First-principles data

Within r2SCAN+rVV10, tetragonal Cs$_{2}$HgI$_{2}$F$_{2}$ [#139] is found to have a band gap pressure coefficient of -10.6 meV/GPa, a computed derivative of the band gap with respect to ln V of 0.21 eV, a computed hydrostatic deformation potential of the lowest direct gap (dE/d ln V) of 1.13 eV and a K of 19.8 GPa.